Formula & Space group & Method & Result \\
\hline
rhombohedral AsGaInSb & R3m & DFT-PBE & volume of the conventional unit cell (hexagonal axes) 358.0 Å³; number of formula units Z 3; volume per atom 29.83 Å³ \\
triclinic tellurium monoiodide & P-1 & PET-OMAD-S+D3(BJ) (machine-learned potential) & volume of the conventional unit cell (8 atoms) 266.6 Å³ \\
cubic I$_6$K$_8$Pd & Fm-3m & r²SCAN+rVV10 & volume of the conventional unit cell 2778 Å³; number of formula units Z 4 \\
cubic tungsten trisulfide & Im-3 & DFT-HSE06 & volume of the conventional unit cell (Z = 8) 594.6 Å³; volume per atom 18.58 Å³ \\